First-principles data

Compound & Symmetry & System & Functional & Cell volume per atom [Å³/atom] \\
\hline
Mg(OH)Br & P63mc & - & r2SCAN+D3 & 13.9 \\
GdCo2B6 & Immm & - & r2SCAN & 8.8 \\
InSe & I4/mcm & - & r2SCAN & 28.3 \\
AuInS2 & I-42d & - & r2SCAN & 24.2 \\
LaH (lanthanum monohydride) & No. 194 & - & r2SCAN & 18.2 \\
LiLaAg2 & P4/mmm & -0.8% uniaxial strain along [110] & rSCAN & 23.3 \\
Na3La3Mo20S46 & No. 1 & - & r2SCAN+rVV10 & 19.3 \\
Cs2ZnMn2S4 & No. 134 & - & r2SCAN+rVV10 & 25.7 \\